Simulation summary

formula  space group  method  formation energy [eV/atom]
CoSiY  Pnma  DFT (r2SCAN)  -0.7
GePdZr  Pnma  DFT (r2SCAN)  -0.9
O6ReTa  Cm  r2SCAN+rVV10  -2.3
Nb4O5I10  C2  HSE06+D3  -1.3
CoMnP2Sr  P4/nmm  DFT (r2SCAN)  -0.9
Ag2Cl4Pd  Cmce  hybrid DFT (HSE06)  -0.6
CNiY  P42/mmc  DFT (r2SCAN)  -0.5
GeInTe3  P-31m  r2SCAN+rVV10  -0.3
CuPbRh2  Fm-3m  DFT (r2SCAN)  0.0
ClIrTe  P3m1  DFT (r2SCAN)  -0.5
TlMn2Cl6  Pc  DFT (r2SCAN)  -1.4
Se4SnTa2  R-3m  r2SCAN+rVV10  -0.8
HfZrC2  I41/amd  DFT (PBEsol)  -1.0
BaFInP  R-3m  DFT (r2SCAN)  -2.0
In3NiPd  P3m1  PET-OMat-S (machine-learned potential)  -0.3
chalcopyrite AlCuS2  -  HSEsol  -1.0